Calculations on Ba2BiTaO6 in Pmm2 with PBEsol yield a unit cell volume of 175.0 Å³, a number of atoms in the cell of 10 and a volume per atom of 17.50 Å³.

Calculations on Rh4MoTi5 in #123 with PET-OMat-S (machine-learned potential) yield a unit cell volume (10 atoms) of 151.4 Å³.

Calculations on CaPt2ZnGa in P4/nmm with PBEsol yield a unit cell volume of 180.8 Å³ and a number of formula units Z of 2.

With HSE06, we obtain for AgZn2InS4 in I-4 a unit cell volume (16 atoms) of 354.6 Å³.

With r2SCAN+rVV10, we obtain for FrKTe4 in P4/mmm a unit cell volume of 242.1 Å³, a number of formula units Z of 1 and a volume per atom of 40.35 Å³.

With r2SCAN+SOC, we obtain for ZnGePAs in #160 a unit cell volume (hexagonal axes, 12 atoms) of 256.6 Å³.

With PBEsol+D3(BJ)+SOC, we obtain for Al2In2PSbAs2 in #6 a unit cell volume of 202.5 Å³ and a number of formula units Z of 1.

Calculations on Cu6Ni in #69 with PBEsol yield a unit cell volume (Z = 4) of 313.6 Å³.

Calculations on SnNiAg2S4 in #42 with HSE06 yield a unit cell volume of 732.2 Å³ and a number of formula units Z of 4.

Calculations on AuSr2O2Cl in #166 with r2SCAN yield a unit cell volume (hexagonal axes, 18 atoms) of 399.0 Å³.

Calculations on ZrGeO4 in I41/amd with SCAN+rVV10 yield a unit cell volume (Z = 4) of 281.5 Å³ and a volume per atom of 11.73 Å³.

Calculations on AuCo3Ca2 in #166 with WC yield a unit cell volume (hexagonal axes, Z = 3) of 293.1 Å³.

With r2SCAN, we obtain for NaMoN2 in Pbca a unit cell volume of 951.0 Å³ and a number of formula units Z of 16.

With rMS-RPBEl, we obtain for RhGe2 in #225 a unit cell volume (12 atoms) of 205.1 Å³.

With PBE, we obtain for Al2GaIn5P8 in #42 a unit cell volume of 1572 Å³ and a number of atoms in the cell of 64.

Calculations on Pb2Si2Ge3C in #42 with PBEsol yield a unit cell volume (Z = 4) of 715.4 Å³.

Calculations on Ni4SnSiO8 in F-43m with LDA+U yield a unit cell volume (56 atoms) of 537.7 Å³ and a volume per atom of 9.602 Å³.

With r2SCAN, we obtain for Pd6YAs4 in #187 a unit cell volume (Z = 1) of 186.2 Å³.

With r2SCAN, we obtain for TiGaZnN3 in #9 a unit cell volume of 283.2 Å³ and a number of atoms in the cell of 24.

Calculations on Tl2RbBSe3 in #14 with r2SCAN+rVV10 yield a unit cell volume (28 atoms) of 800.8 Å³.

Calculations on V2CrLi3Se6 in #12 with r2SCAN yield a unit cell volume (24 atoms) of 445.9 Å³.

Calculations on Sc4AsP2Se in #123 with LDA yield a unit cell volume of 147.1 Å³ and a number of formula units Z of 1.

With LDA, we obtain for SnPbMgS3 in #156 a unit cell volume (Z = 1) of 130.2 Å³.

With vdW-DF, we obtain for K3AsP2 in #15 a unit cell volume (Z = 4) of 830.8 Å³.